With DFT (r2SCAN), we obtain for Mn3Sn2Se2 (space group R-3m) a net magnetization of 0.49 μB/atom.
Calculations on NaTl2PuI6 (space group R3) with r²SCAN+rVV10 yield a net magnetization of 0.50 μB/atom.